First-principles data

Within r²SCAN, CRu₂Si₂Sr₂ in C2/m, monoclinic is found to have an ε2^inter(0.5 eV) of 21, an ε2^inter(0.75 eV) of 16, an ε2^inter(1 eV) of 16, an ε2^inter(1.25 eV) of 14, an ε2^inter(1.5 eV) of 11 and an ε2^inter(2 eV) of 14.
GaNb₂Ni₃ in P6₃/mmc, hexagonal was studied in r²SCAN, where its net magnetization equals 0.38 T and its spin polarization ratio at the Fermi level equals 42 %.
Within r²SCAN, BaFO₄PZn in Pna2₁, orthorhombic is found to have a volume of 15.9 Å^3/atom.
B vacancy in Mg2B24C in P-4n2 (site 8i at 0.08 0.33 0.6, in the growth that favours it most) was studied in r2SCAN with HSE06 band edges, where its formation energy (EF = Eg/2) equals 3.28 eV.